When monoclinic GaIn3Se2S2 (Cm) (under 1.5 GPa) is calculated with r2SCAN+D3(BJ), the lattice constant a is 11.34 Å, the lattice constant b is 3.903 Å, the lattice constant c is 8.992 Å, the density is 5.681 g/cm³, the mean distance to the nearest neighbour is 2.518 Å and the shortest distance from Se to its first shell of neighbours is 2.463 Å.
We ran DSH on rhombohedral GeC (R3m) and found that its calculated band gap is 2.99 eV.
When tetragonal NbZrHf2O (P4/mmm) is calculated with DFT-r2SCAN, the quadrupole coupling size (Zr) is 14.9 MHz, the highest NQR line (Zr) is 4.47 MHz, the field gradient Vzz (Nb) is -1.47 ×10²¹ V/m², the field gradient's asymmetry (Nb) is 0.00, the quadrupole coupling size (Nb) is 11.4 MHz and the highest NQR line (Nb) is 1.90 MHz.
We ran DFT-r2SCAN on monoclinic CuLa2GeN (P2_1/m) and found that its volume is 21.4 Å³/atom.